{"compound": "K2Fe2O(BO3)2", "space_group": "P321", "method": "DFT-r2SCAN", "maximum local magnetic moment [Bohr magnetons]": 3.57, "magnetization [T]": 0.00, "energy of the lowest non-ferromagnetic order relative to the ferromagnetic state [meV per magnetic atom]": -196}
{"compound": "CaMn2O4", "space_group": "Fddd", "method": "r2SCAN+U", "maximum local magnetic moment [Bohr magnetons]": 3.30, "magnetization [T]": 0.00, "energy of the lowest non-ferromagnetic order relative to the ferromagnetic state [meV per magnetic atom]": -52.4, "lab value": "CaMn2O4 (orthorhombic, Pbcm): ordered moment 3.6 μB (for Mn, 4.2 K)"}
{"compound": "U2Ir3Zn14", "space_group": "R-3m", "method": "DFT-PBE", "maximum local magnetic moment [Bohr magnetons]": 2.33, "magnetization [T]": 0.00, "modulus of the electron spin polarization P(E_F) [%]": 0.0, "energy of the lowest non-ferromagnetic order relative to the ferromagnetic state [meV per magnetic atom]": -13}
{"compound": "Gd-Cu-Ga compound GdCuGa", "space_group": "Pnma", "method": "DFT-r2SCAN", "maximum local magnetic moment [Bohr magnetons]": 7.13, "magnetization [T]": 1.51, "modulus of the electron spin polarization P(E_F) [%]": 27, "energy of the lowest non-ferromagnetic order relative to the ferromagnetic state [meV per magnetic atom]": 7}
{"compound": "Sr-Cu-Be compound SrCu2Be3", "space_group": "P6/mmm", "method": "DFT-r2SCAN", "maximum local magnetic moment [Bohr magnetons]": 0.09, "magnetization [T]": 0.11, "modulus of the electron spin polarization P(E_F) [%]": 45}
{"compound": "potassium manganese vanadium oxide (KMnVO4)", "space_group": "P321", "method": "DFT-PBEsol", "maximum local magnetic moment [Bohr magnetons]": 3.55, "magnetization [T]": 0.00, "energy of the lowest non-ferromagnetic order relative to the ferromagnetic state [meV per magnetic atom]": -42}
{"compound": "cerium phosphide (CeP5)", "space_group": "P21/m", "method": "DFT-r2SCAN", "remark": "the magnetic order is undecided", "maximum local magnetic moment [Bohr magnetons]": 0.95, "magnetization [T]": 0.09, "energy of the lowest non-ferromagnetic order relative to the ferromagnetic state [meV per magnetic atom]": -4}
{"compound": "magnesium vanadium oxide (Mg2VO3)", "space_group": "C2/m", "method": "DFT-r2SCAN", "maximum local magnetic moment [Bohr magnetons]": 2.14, "magnetization [T]": 0.00, "energy of the lowest non-ferromagnetic order relative to the ferromagnetic state [meV per magnetic atom]": -206.6}
{"compound": "europium nickel indium arsenide (EuNi5InAs2)", "space_group": "P4/mmm", "method": "DFT-r2SCAN", "maximum local magnetic moment [Bohr magnetons]": 6.80, "magnetization [T]": 0.00, "modulus of the electron spin polarization P(E_F) [%]": 0.0, "energy of the lowest non-ferromagnetic order relative to the ferromagnetic state [meV per magnetic atom]": -4}
{"compound": "copper manganese iron sulfide (Cu2MnFeS4)", "space_group": "I-42m", "method": "DFT-r2SCAN", "maximum local magnetic moment [Bohr magnetons]": 4.02, "magnetization [T]": 0.08, "modulus of the electron spin polarization P(E_F) [%]": 38, "energy of the lowest non-ferromagnetic order relative to the ferromagnetic state [meV per magnetic atom]": -155.1}
{"compound": "calcium copper oxide (CaCu6O8)", "space_group": "Pm-3", "method": "DFT-r2SCAN", "remark": "the magnetic order is undecided", "maximum local magnetic moment [Bohr magnetons]": 0.27, "magnetization [T]": 0.00, "modulus of the electron spin polarization P(E_F) [%]": 0.0, "energy of the lowest non-ferromagnetic order relative to the ferromagnetic state [meV per magnetic atom]": -3.8}
{"compound": "barium iron gallium oxide (BaFeGaO4)", "space_group": "C2", "method": "r2SCAN+rVV10", "maximum local magnetic moment [Bohr magnetons]": 3.51, "magnetization [T]": 0.00, "energy of the lowest non-ferromagnetic order relative to the ferromagnetic state [meV per magnetic atom]": -322}
{"compound": "Sc-Zr-Fe compound ScZrFe4", "space_group": "F-43m", "method": "DFT-r2SCAN", "maximum local magnetic moment [Bohr magnetons]": 2.51, "magnetization [T]": 0.92, "modulus of the electron spin polarization P(E_F) [%]": 19, "energy of the lowest non-ferromagnetic order relative to the ferromagnetic state [meV per magnetic atom]": 118}
{"compound": "RbNaCrN2", "space_group": "P-1", "method": "DFT-r2SCAN", "maximum local magnetic moment [Bohr magnetons]": 1.22, "magnetization [T]": 0.00, "energy of the lowest non-ferromagnetic order relative to the ferromagnetic state [meV per magnetic atom]": -126}
{"compound": "GdRu4Si3B", "space_group": "P4/nmm", "method": "DFT-PBE", "maximum local magnetic moment [Bohr magnetons]": 6.94, "magnetization [T]": 0.64, "modulus of the electron spin polarization P(E_F) [%]": 3, "energy of the lowest non-ferromagnetic order relative to the ferromagnetic state [meV per magnetic atom]": 1}
{"compound": "silver vanadium fluoride (AgVF7)", "space_group": "P21", "method": "r2SCAN+U", "maximum local magnetic moment [Bohr magnetons]": 0.38, "magnetization [T]": 0.02, "modulus of the electron spin polarization P(E_F) [%]": 9, "energy of the lowest non-ferromagnetic order relative to the ferromagnetic state [meV per magnetic atom]": -40}
{"compound": "iron oxide (Fe2O3)", "space_group": "C2/m", "method": "r2SCAN+U", "maximum local magnetic moment [Bohr magnetons]": 3.99, "lab value": "Fe2O3 (α, corundum, R-3c): ordered moment 5 μB (for Fe, approximate, neutron diffraction)"}
{"compound": "nickel manganese vanadium oxide (NiMnVO4)", "space_group": "Imma", "method": "r2SCAN+U", "maximum local magnetic moment [Bohr magnetons]": 3.98, "magnetization [T]": 0.00, "energy of the lowest non-ferromagnetic order relative to the ferromagnetic state [meV per magnetic atom]": -11}
{"compound": "titanium ruthenium arsenide (Ti6RuAs)", "space_group": "Pm-3", "method": "DFT-r2SCAN", "remark": "the magnetic order is undecided", "maximum local magnetic moment [Bohr magnetons]": 0.10, "magnetization [T]": 0.08, "modulus of the electron spin polarization P(E_F) [%]": 13, "energy of the lowest non-ferromagnetic order relative to the ferromagnetic state [meV per magnetic atom]": 0.0}
{"compound": "Fe4Co3Rh", "space_group": "R-3m", "method": "DFT-r2SCAN", "maximum local magnetic moment [Bohr magnetons]": 3.20, "magnetization [T]": 2.29, "modulus of the electron spin polarization P(E_F) [%]": 42, "energy of the lowest non-ferromagnetic order relative to the ferromagnetic state [meV per magnetic atom]": 109}
{"compound": "K4LiMnFe4O10", "space_group": "I-42d", "method": "r2SCAN+U", "maximum local magnetic moment [Bohr magnetons]": 3.71, "magnetization [T]": 0.00, "energy of the lowest non-ferromagnetic order relative to the ferromagnetic state [meV per magnetic atom]": -229}
{"compound": "BeCr12GeO21", "space_group": "P-1", "method": "r2SCAN+U", "maximum local magnetic moment [Bohr magnetons]": 2.42}
{"compound": "copper manganese tin selenide (CuMn2SnSe4)", "space_group": "I-42m", "method": "DFT-PBE", "maximum local magnetic moment [Bohr magnetons]": 3.94, "magnetization [T]": 0.00, "modulus of the electron spin polarization P(E_F) [%]": 0.0, "energy of the lowest non-ferromagnetic order relative to the ferromagnetic state [meV per magnetic atom]": -50}
{"compound": "Np2AsPo", "space_group": "R-3m", "method": "DFT-PBE", "maximum local magnetic moment [Bohr magnetons]": 4.04, "magnetization [T]": 0.42, "modulus of the electron spin polarization P(E_F) [%]": 26, "energy of the lowest non-ferromagnetic order relative to the ferromagnetic state [meV per magnetic atom]": -6}
{"compound": "nickel telluride (NiTe)", "space_group": "P4/nmm", "method": "r2SCAN+rVV10", "maximum local magnetic moment [Bohr magnetons]": 0.47, "magnetization [T]": 0.00, "modulus of the electron spin polarization P(E_F) [%]": 0.0, "energy of the lowest non-ferromagnetic order relative to the ferromagnetic state [meV per magnetic atom]": -9}
{"compound": "MnPO4", "space_group": "Cmcm", "method": "DFT-PBE", "maximum local magnetic moment [Bohr magnetons]": 3.18, "magnetization [T]": 0.69, "modulus of the electron spin polarization P(E_F) [%]": 100, "energy of the lowest non-ferromagnetic order relative to the ferromagnetic state [meV per magnetic atom]": 7}
{"compound": "SrMgMnBi2", "space_group": "P-3m1", "method": "DFT-r2SCAN", "maximum local magnetic moment [Bohr magnetons]": 4.37, "magnetization [T]": 0.00, "energy of the lowest non-ferromagnetic order relative to the ferromagnetic state [meV per magnetic atom]": -175}
{"compound": "cerium aluminum silicide (CeAlSi2)", "space_group": "P-3m1", "method": "DFT-r2SCAN", "remark": "the magnetic order is undecided", "maximum local magnetic moment [Bohr magnetons]": 0.90, "magnetization [T]": 0.14, "modulus of the electron spin polarization P(E_F) [%]": 26, "energy of the lowest non-ferromagnetic order relative to the ferromagnetic state [meV per magnetic atom]": 0.0}
{"compound": "Li-Co-Ni-Sn compound LiCoNiSn", "space_group": "F-43m", "method": "DFT-r2SCAN", "maximum local magnetic moment [Bohr magnetons]": 1.50, "magnetization [T]": 0.00, "modulus of the electron spin polarization P(E_F) [%]": 0.0, "energy of the lowest non-ferromagnetic order relative to the ferromagnetic state [meV per magnetic atom]": -84}
{"compound": "lithium silver chromium sulfide (LiAgCr2S4)", "space_group": "Cm", "method": "DFT-r2SCAN", "maximum local magnetic moment [Bohr magnetons]": 2.86, "magnetization [T]": 0.51}
{"compound": "calcium yttrium cobalt iodide (CaY5CoI10)", "space_group": "P1", "method": "r2SCAN+U+rVV10", "maximum local magnetic moment [Bohr magnetons]": 1.34, "magnetization [T]": 0.00, "energy of the lowest non-ferromagnetic order relative to the ferromagnetic state [meV per magnetic atom]": -3.4}
{"compound": "rock salt AmO", "method": "DFT-r2SCAN", "remark": "the magnetic order is undecided", "maximum local magnetic moment [Bohr magnetons]": 6.02, "magnetization [T]": 0.00, "modulus of the electron spin polarization P(E_F) [%]": 0.0, "energy of the lowest non-ferromagnetic order relative to the ferromagnetic state [meV per magnetic atom]": -3}